Simulation summary

BaFe₂Si₂N (space group I4/mmm) was studied in WC, where its density of states within about 0.2 eV of the Fermi energy equals 0.563 states/eV per atom, its spin polarization near EF equals -26.60 % and its max. atomic spin moment ms equals 1.365 Bohr magnetons.
the TiCoAl₂ (112̄0) surface (space group R3̄m) (t_film = 6.9 Å) was studied in r2SCAN+rVV10, where its density of states within about 0.2 eV of the Fermi energy equals 0.689 states/eV per atom, its spin polarization near EF equals -11.94 % and its max. atomic spin moment ms equals 1.705 Bohr magnetons.
ordered Sb₂Se₀.₅Te₂.₅ (space group Imm2) (at 4.5 GPa) was studied in DFT-PBEsol (remark: doubtful: it relaxed to a cell whose proportions differ from the given one's by over 8%), where its density of states within about 0.2 eV of the Fermi energy equals 0.558 states/eV per atom.
Within SCAN+rVV10, WPtGe (space group P4/nmm) is found to have a density of states within about 0.2 eV of the Fermi energy of 0.638 states/eV per atom.
Ag₄Cu (space group P4/mmm) was studied in DFT-r2SCAN, where its density of states within about 0.2 eV of the Fermi energy equals 0.272 states/eV per atom.
the Ta₅Fe (110) surface (space group P4/mmm) (t_film = 9.0 Å) was studied in DFT-PBEsol, where its density of states within about 0.2 eV of the Fermi energy equals 1.077 states/eV per atom, its spin polarization near EF equals 2.63 % and its max. atomic spin moment ms equals 0.917 Bohr magnetons.
Mg₄CuAl (space group I422) was studied in HSE12, where its density of states within about 0.2 eV of the Fermi energy equals 0.339 states/eV per atom.
AuSbO₂ (space group R3̄m) was studied in DFT-r2SCAN, where its density of states within about 0.2 eV of the Fermi energy equals 0.917 states/eV per atom and its average Fermi velocity equals 3.294 10⁵ m/s.